First-principles data

Q: What does r2SCAN give for ordered Hg0.5Zn0.5O [Pna21]?
A: The mean phonon frequency (Hg) is 91 cm-1, the mean phonon frequency (Zn) is 184 cm-1 and the mean phonon frequency (O) is 399 cm-1.

Task: estimate the r2SCAN result for ScPtP [Pnma].
Answer: mean phonon frequency 202 cm-1, Debye temperature of the mean phonon frequency 388 K, widest phonon gap 17 cm-1, zero point energy 37.6 meV/atom and isochoric specific heat at 298 K 0.251 J/(g K)

Q: What does r2SCAN+rVV10 give for K4CuAgAs2 [C2/m]?
A: The mean phonon frequency (K) is 108 cm-1, the mean phonon frequency (Cu) is 127 cm-1, the mean phonon frequency (Ag) is 91 cm-1 and the mean phonon frequency (As) is 134 cm-1.

Task: estimate the r2SCAN result for Sr3ScIrO6 [R-3c].
Answer: mean phonon frequency (Sr) 147 cm-1, mean phonon frequency (Sc) 297 cm-1, mean phonon frequency (Ir) 187 cm-1 and mean phonon frequency (O) 401 cm-1

Task: estimate the r2SCAN result for ordered Sr0.5Ca0.5Al2O4 [Imm2].
Answer: mean phonon frequency (Sr) 103 cm-1, mean phonon frequency (Ca) 214 cm-1, mean phonon frequency (Al) 492 cm-1 and mean phonon frequency (O) 473 cm-1

Task: estimate the r2SCAN result for Y3AuO6 [P-1].
Answer: mean phonon frequency (Y) 189 cm-1, mean phonon frequency (Au) 156 cm-1 and mean phonon frequency (O) 423 cm-1

Task: estimate the r2SCAN result for LaRhIrO6 [P-31c].
Answer: mean phonon frequency (La) 107 cm-1, mean phonon frequency (Rh) 250 cm-1, mean phonon frequency (Ir) 193 cm-1 and mean phonon frequency (O) 432 cm-1

Q: What does r2SCAN give for CuMg2V2O8 [P21/c]?
A: The mean phonon frequency (Cu) is 201 cm-1, the mean phonon frequency (Mg) is 310 cm-1, the mean phonon frequency (V) is 412 cm-1 and the mean phonon frequency (O) is 453 cm-1.

Q: What does r2SCAN+rVV10 give for Tl2CdSnS4 [I-42m]?
A: The mean phonon frequency (Tl) is 42 cm-1, the mean phonon frequency (Cd) is 93 cm-1, the mean phonon frequency (Sn) is 143 cm-1 and the mean phonon frequency (S) is 213 cm-1.

Q: What does r2SCAN give for Na2S2O7 [P-1]?
A: The mean phonon frequency (Na) is 168 cm-1, the mean phonon frequency (S) is 670 cm-1 and the mean phonon frequency (O) is 512 cm-1.

Q: What does r2SCAN+rVV10 give for Cd3Te2S [P3m1]?
A: The mean phonon frequency (Cd) is 96 cm-1, the mean phonon frequency (Te) is 112 cm-1 and the mean phonon frequency (S) is 218 cm-1.

Task: estimate the r2SCAN result for NiPtSi2 [P21/m].
Answer: mean phonon frequency (Ni) 188 cm-1, mean phonon frequency (Pt) 121 cm-1 and mean phonon frequency (Si) 305 cm-1

Task: estimate the r2SCAN result for Ca5Si2N6 [C2/c].
Answer: mean phonon frequency (Ca) 212 cm-1, mean phonon frequency (Si) 512 cm-1 and mean phonon frequency (N) 497 cm-1

Task: estimate the r2SCAN result for D03 LaMg3.
Answer: mean phonon frequency (La) 91 cm-1 and mean phonon frequency (Mg) 183 cm-1

Q: What does r2SCAN+rVV10 give for Tl3BSe3 [P21/m]?
A: The mean phonon frequency (Tl) is 42 cm-1, the mean phonon frequency (B) is 565 cm-1 and the mean phonon frequency (Se) is 119 cm-1.

Task: estimate the r2SCAN result for Ba4Ir3O10 [P21/c].
Answer: mean phonon frequency 286 cm-1, Debye temperature of the mean phonon frequency 548 K, widest phonon gap 38 cm-1, zero point energy 53.2 meV/atom and isochoric specific heat at 298 K 0.272 J/(g K)

Q: What does r2SCAN give for ScNi4As2 [P42/mnm]?
A: The mean phonon frequency (Sc) is 179 cm-1, the mean phonon frequency (Ni) is 185 cm-1 and the mean phonon frequency (As) is 197 cm-1.

Task: estimate the r2SCAN+rVV10 result for BaSrMgSbAs [Cmc21].
Answer: mean phonon frequency (Ba) 90 cm-1, mean phonon frequency (Sr) 101 cm-1, mean phonon frequency (Mg) 209 cm-1, mean phonon frequency (Sb) 102 cm-1 and mean phonon frequency (As) 127 cm-1

Task: estimate the r2SCAN+rVV10 result for SbPoCl [P63mc].
Answer: mean phonon frequency (Sb) 103 cm-1, mean phonon frequency (Po) 77 cm-1 and mean phonon frequency (Cl) 106 cm-1

Task: estimate the r2SCAN result for YAuO3 [P21/m].
Answer: mean phonon frequency (Y) 189 cm-1, mean phonon frequency (Au) 155 cm-1 and mean phonon frequency (O) 449 cm-1

Task: estimate the r2SCAN result for SnP2O7 [P-1].
Answer: mean phonon frequency (Sn) 214 cm-1, mean phonon frequency (P) 658 cm-1 and mean phonon frequency (O) 532 cm-1

Q: What does r2SCAN give for CsPdF3 [Pm-3m]?
A: The mean phonon frequency (Cs) is 78 cm-1, the mean phonon frequency (Pd) is 165 cm-1 and the mean phonon frequency (F) is 236 cm-1.

Task: estimate the r2SCAN result for Al5P3Se3 [Pmm2].
Answer: mean phonon frequency (Al) 310 cm-1, mean phonon frequency (P) 305 cm-1 and mean phonon frequency (Se) 145 cm-1

Q: What does r2SCAN give for Co2MnSe4 [C2/m]?
A: The mean phonon frequency (Co) is 213 cm-1, the mean phonon frequency (Mn) is 146 cm-1 and the mean phonon frequency (Se) is 156 cm-1.

Q: What does r2SCAN give for Ta3S2 [Aem2]?
A: The mean phonon frequency is 214 cm-1, the Debye temperature of the mean phonon frequency is 411 K, the widest phonon gap is 31 cm-1, the zero point energy is 39.9 meV/atom and the isochoric specific heat at 298 K is 0.185 J/(g K).

Task: estimate the r2SCAN+rVV10 result for CsLaS2 [R-3m].
Answer: mean phonon frequency (Cs) 61 cm-1, mean phonon frequency (La) 111 cm-1 and mean phonon frequency (S) 193 cm-1

Task: estimate the r2SCAN+rVV10 result for AsTe [P-1].
Answer: mean phonon frequency 121 cm-1, Debye temperature of the mean phonon frequency 232 K, widest phonon gap 71 cm-1, zero point energy 22.5 meV/atom and isochoric specific heat at 298 K 0.237 J/(g K)

Q: What does r2SCAN give for Sr2ZnGe2O7 [P-421m]?
A: The mean phonon frequency (Sr) is 125 cm-1, the mean phonon frequency (Zn) is 194 cm-1, the mean phonon frequency (Ge) is 297 cm-1 and the mean phonon frequency (O) is 440 cm-1.

Task: estimate the r2SCAN result for Ba2TmCu3O6 [P4/mmm].
Answer: mean phonon frequency (Ba) 102 cm-1, mean phonon frequency (Tm) 119 cm-1, mean phonon frequency (Cu) 207 cm-1 and mean phonon frequency (O) 370 cm-1

Q: What does r2SCAN+rVV10 give for YCu2ScTe4 [P2/m]?
A: The mean phonon frequency (Y) is 128 cm-1, the mean phonon frequency (Cu) is 119 cm-1, the mean phonon frequency (Sc) is 168 cm-1 and the mean phonon frequency (Te) is 109 cm-1.

Task: estimate the r2SCAN result for Sc3ZrN4 [Cmmm].
Answer: mean phonon frequency (Sc) 282 cm-1, mean phonon frequency (Zr) 217 cm-1 and mean phonon frequency (N) 487 cm-1

Task: estimate the r2SCAN+U result for SrLaNiRuO6 [Pc].
Answer: mean phonon frequency (Sr) 139 cm-1, mean phonon frequency (La) 122 cm-1, mean phonon frequency (Ni) 224 cm-1, mean phonon frequency (Ru) 270 cm-1 and mean phonon frequency (O) 402 cm-1